DFT results

crystal  space group  case  functional  remark  calculated gap between the highest occupied and lowest unoccupied levels [eV]
alpha-MoO₃  Pnma, orthorhombic  Au substituting for Mo, dopant: Au, 25%  r2SCAN+rVV10  doubtful: the moment doesn't fit the electron count, so bands are partly filled on this k-mesh  0.000
Pb₂SeTe  P4/nmm, tetragonal  neutral Pb antisite on the Se site, 32-atom supercell  HSE06  -  0.000